We ran r²SCAN on RuTcCaP2 [I-4m2, #119] and found that its mass per unit volume is 6.08 g/cc, its cohesive energy Ec is 5.23 eV/atom and its density of states at the Fermi level is 0.544 per eV per atom.